DFT results

Formula, Space group, Functional, Result
CuSn2Sb3 (copper tin antimonide), "Cc, #9", PET-OMat-S (machine-learned potential), unit cell volume 786.7 Å³; number of formula units Z 4
β-SbO2, C2/c, DFT (PBEsol), volume of the unit cell 306.2 Å³; number of atoms in the cell 24; volume per atom 12.76 Å³